{"compound": "Ce5ZrN6", "space_group": "C2/m, no. 12", "method": "DFT-r2SCAN", "cell volume [Å³]": 371.5, "number of atoms in the cell": 24, "volume per atom [Å³]": 15.48}
{"compound": "CuZnAsSe4", "space_group": "I-4, no. 82", "method": "DFT-r2SCAN", "cell volume [Å³]": 324.0, "number of atoms in the cell": 14, "volume per atom [Å³]": 23.14}
{"compound": "Sr2Rh4NiSn3", "space_group": "P-4m2, no. 115", "method": "DFT-PBEsol", "cell volume (10 atoms) [Å³]": 205.1, "volume per atom [Å³]": 20.51}
{"compound": "TiNbCN", "space_group": "Pmm2, no. 25", "method": "DFT-r2SCAN", "cell volume (4 atoms) [Å³]": 43.07, "volume per atom [Å³]": 10.77}
{"compound": "GaAl3NAs3", "space_group": "P3m1, no. 156", "method": "DFT-r2SCAN", "cell volume (Z = 1) [Å³]": 155.5}
{"compound": "S2I2O11", "space_group": "P21/c, no. 14", "method": "r²SCAN+rVV10", "cell volume (Z = 4) [Å³]": 815.4, "volume per atom [Å³]": 13.59}
{"compound": "IrNiCuAl3", "space_group": "P4mm", "method": "MACE-MPA-0 (machine-learned potential)", "cell volume (Z = 1) [Å³]": 77.40}
{"compound": "MgCNi3", "space_group": "Pm-3m", "method": "DFT-PBEsol", "cell volume (Z = 1) [Å³]": 53.74, "volume per atom [Å³]": 10.75}
{"compound": "Nb3MoAs6", "space_group": "Cm, no. 8", "method": "DFT-PBEsol", "cell volume (20 atoms) [Å³]": 360.7}
{"compound": "ScAu4", "space_group": "C2/m", "method": "DFT-HSE06", "cell volume (Z = 2) [Å³]": 177.3}
{"compound": "L12 Pt3Sn", "method": "DFT-r2SCAN", "cell volume (Z = 1) [Å³]": 65.23}
{"compound": "BaCdBiH", "space_group": "P3m1, no. 156", "method": "DFT-HSE06", "cell volume (Z = 1) [Å³]": 109.1, "volume per atom [Å³]": 27.27}
{"compound": "BaInTeF", "space_group": "P4/nmm", "method": "r²SCAN+rVV10", "cell volume [Å³]": 231.1, "number of formula units Z": 2}
{"compound": "Ba4MoCr3O12", "space_group": "I4/mmm", "method": "PBE+U", "cell volume (40 atoms) [Å³]": 523.2, "volume per atom [Å³]": 13.08}
{"compound": "Li3Zr3PdPt2Ga3", "space_group": "Imm2, no. 44", "method": "PET-OMat-S+D3(BJ) (machine-learned potential)", "cell volume (Z = 2) [Å³]": 367.7}
{"compound": "YOI", "space_group": "R-3m, no. 166", "method": "DFT (LDA)", "cell volume (hexagonal axes, 18 atoms) [Å³]": 398.9}
{"compound": "AlAs", "method": "DFT-r2SCAN", "cell volume [Å³]": 183.1, "number of atoms in the cell": 8}
{"compound": "NaCl-type AlP", "method": "PET-OMAD-S (machine-learned potential)", "cell volume [Å³]": 127.0, "number of atoms in the cell": 8}
{"compound": "Cs2TlVSe4", "space_group": "I-42m, no. 121", "method": "DFT-HSE06", "cell volume (Z = 2) [Å³]": 587.8}
{"compound": "Pt8Cu3Ag", "space_group": "P-4m2, no. 115", "method": "MACE-MPA-0 (machine-learned potential)", "cell volume (Z = 1) [Å³]": 200.6, "volume per atom [Å³]": 16.72}
{"compound": "Ti2HfCN2", "space_group": "Immm, no. 71", "method": "DFT-PBE", "cell volume [Å³]": 127.2, "number of formula units Z": 2}
{"compound": "LuScTa2O8", "space_group": "P2", "method": "DFT-PBEsol", "cell volume (Z = 1) [Å³]": 143.9, "volume per atom [Å³]": 11.99}
{"compound": "Be3Al", "space_group": "P-6m2", "method": "DFT-PBEsol", "cell volume [Å³]": 43.19, "number of formula units Z": 1}
{"compound": "MoReS4", "space_group": "Pc, no. 7", "method": "rev-vdW-DF2", "cell volume (12 atoms) [Å³]": 212.0}